Simulation summary

r2SCAN predicts that monoclinic V8GaC4 in C2/m has a mean Bader charge (V) of 1.04 e, a mean Bader charge (Ga) of -0.83 e and a mean Bader charge (C) of -1.88 e. r2SCAN gives B1 titanium monocarbide (remark: without LO-TO splitting) a highest zone-center phonon of 513 cm⁻¹. PBEsol predicts that LiScIrSb in F-43m has a formation energy of -0.81 eV per atom. r2SCAN+rVV10 with HSE06 band edges gives antisite Ge on the Cu sublattice in tetragonal Cu2CdGeTe4 in I-42m (under the most favorable growth conditions for the defect) (remark: further charges may be stable) a formation energy with Fermi level in mid gap of 1.25 eV.